Computed values

| Formula | Space group | Case | Method | Wavenumber of the lowest-lying optical phonon at the Brillouin zone centre (negative if imaginary) [1/cm] |
|---|---|---|---|---|
| Zr$_4$V$_3$CrGe$_4$ | C2/m, No. 12 | external pressure of 10 GPa | PBEsol | -33.14 |
| Cu$_{10}$InSn | C2/m, No. 12 | (010) biaxial strain, ε = -2.4% | r2SCAN | 34.13 |